First-principles data

1. La<sub>40</sub>O<sub>60</sub> glass, Ba<sub>La</sub>: HSE06 (remark: this method failed its lab check; a learned potential made the glass) site-to-site standard deviation of the ε(0/-1) transition level relative to the valence band maximum 0.20 eV